First-principles data

PBEsol run on matlockite-type BaFCl (P4/nmm) finished: cell volume V = 136.5 Å³, number of atoms in the cell = 6